DFT results

Mg$_{4}$Zn$_{3}$O$_{7}$ in R-3m by MACE-MPA-0 (machine-learned potential) => unit cell volume (hexagonal axes) 414.6 Å³, number of atoms in the cell 42
kesterite Ag$_{2}$ZnSiS$_{4}$ by DFT-HSE06 => unit cell volume (Z = 2) 337.2 Å³
ordered Cd$_{0.5}$Hg$_{0.5}$Se in P4/mmm by DFT-r2SCAN => unit cell volume 93.32 Å³, number of atoms in the cell 4
Ag$_{12}$SnGeS$_{2}$O$_{16}$ in I-4m2 by MACE-MPA-0 (machine-learned potential) => unit cell volume 960.4 Å³, number of formula units Z 2, volume per atom 15.01 Å³